Crystal & Space group & Functional & ΔE$_{hull}$ [meV per atom] & Cohesive energy [eV atom⁻¹] & Mass density [g/cm³] & Formation energy with SOC [eV atom⁻¹] \\
\hline
TlAg$_{2}$AsO$_{4}$ & I-42m, tetragonal & DFT (r2SCAN) & 0.0 & 3.66 & 7.35 & -0.880 \\